First-principles data

DFT-PBEsol gives Ca12N4As3P [Pm, monoclinic] a mean distance from As to its 12 nearest neighbours of 3.338 Å and a mean distance from P to its 12 nearest neighbours of 3.325 Å.